When CaBi(BO3)2 (R-3) is calculated with r2SCAN shifted to the HSE06 gap, the refractive index at 589 nm (across c) is 2.71 and the refractive index at 589 nm (along c) is 2.13.
When Ca2Pt2In (No. 15) is calculated with DFT (r2SCAN), the mean Bader charge (Ca) is 1.40 e, the mean Bader charge (Pt) is -1.39 e and the mean Bader charge (In) is -0.01 e.
We ran DFT (r2SCAN) on LaFeZnAl2 (No. 123) and found that its volume is 19.8 Å³/atom.
When A-gadolinia (under +2.25% shear between [1-100] and [0001]) is calculated with DFT-PBEsol, the mean distance to the nearest neighbour is 2.293 Å, the shortest distance from Gd to its first shell of neighbours is 2.227 Å and the longest distance from Gd to its first shell of neighbours is 2.620 Å.